DFT results

PET-OMat-S (machine-learned potential) gives intermetallic TiCoNiZn (space group No. 22) a volume of the unit cell of 198.4 Å³ and a number of atoms in the cell of 16.